ZnZr(BO3)2 [P-31c] by GGA-PBE → volume of the unit cell (20 atoms) 205.4 Å³